Simulation summary

Formula, Symmetry, System, Method, Remark, Result
AgAlSi2O6, C2/c, -, r2SCAN, -, electron density-of-states effective mass 0.61 m₀; 300 K effective density of conduction-band states N_C 1.2e+19 cm^-3; energy separation between the two lowest conduction bands 2.48 eV; effective mass of a hole (m*_h) 3.3 m₀; DOS effective mass m*_DOS (holes) 3.1 m₀; effective density of states for holes at T = 300 K 1.4e+20 cm^-3
Ba-Sr-Rh-Pd compound Ba2Sr6RhPd, No. 225, -, r2SCAN, -, number of 5p electrons per barium atom in filled states 6.0; occupied Ba 5p band centre relative to E_F -14.99 eV; number of 4d electrons per rhodium atom in filled states 9.1; occupied Rh 4d band centre relative to E_F -1.62 eV; number of 4d electrons per palladium atom in filled states 9.8; occupied Pd 4d band centre relative to E_F -2.71 eV
"interface of La0.5Y0.5LuO3 with BaHf0.5Ti0.5O3, coherently strained to (001)-oriented BaHf0.5Ti0.5O3", -, -, a dielectric-dependent hybrid + SOC, -, hole barrier from La0.5Y0.5LuO3 into BaHf0.5Ti0.5O3 0.598 eV; computed bandgap of La0.5Y0.5LuO3 6.430 eV; computed bandgap of BaHf0.5Ti0.5O3 4.217 eV
yttrium palladium silicide Y3Pd2Si4, No. 12, -, r2SCAN, -, imaginary part of the interband dielectric function at 3 eV 9.7; imaginary part of the interband dielectric function at 5 eV 9.3
BiCuP2Se6, No. 148, -, r2SCAN+rVV10, without LO-TO splitting, top zone-centre optical mode 449 cm⁻¹
barium calcium phosphide Ba2CaP2, No. 14, -, HSE06, -, formation energy -1.21 eV/atom
palladium mercury rhodium oxide PdHgRh2O6, No. 65, "As_O (2-fold site), 1 in 18", PBEsol, -, ΔE_sub 2.52 eV
amorphous Ge26Si5Se69, -, -, r2SCAN+rVV10, a learned potential made the glass; this method failed its lab check; its conductivities tend to be low, Allen-Feldman thermal conductivity at 100 K 0.124 W/(m K); Allen-Feldman thermal conductivity at 150 K 0.133 W/(m K); Allen-Feldman thermal conductivity at 200 K 0.137 W/(m K); Allen-Feldman thermal conductivity at 250 K 0.139 W/(m K); Allen-Feldman thermal conductivity at 400 K 0.142 W/(m K); Allen-Feldman thermal conductivity at 500 K 0.143 W/(m K)
orthorhombic AgTaO3, Cmcm, -, HSE06, -, computed minimum direct energy gap 3.27 eV; computed energy gap including spin-orbit interaction 3.20 eV; computed SOC-corrected minimum direct gap 3.20 eV
calcium manganese selenide Ca2MnSe3, No. 62, -, r2SCAN shifted to the HSE06 gap, -, long-wavelength index of refraction 2.39; high-frequency dielectric constant ε_∞ 5.69; real part of the complex refractive index at 589 nm 2.54; Δn (long-wavelength limit) 0.017; optical birefringence at 589 nm 0.016; lowest photon energy with direct absorption coefficient α_dir ≥ 1 μm⁻¹ 3.09 eV
calcium magnesium titanium oxide CaMgTi2O6, No. 146, neutral V_O, r2SCAN, -, vacancy-induced change in total magnetic moment 0.00 Bohr magnetons
strontium copper germanide Sr2CuGe3, No. 69, -, r2SCAN, -, optical reflectivity R at 450 nm 46 %; optical reflectivity R at 550 nm 43 %; optical reflectivity R at 633 nm 42 %; optical reflectivity R at 650 nm 42 %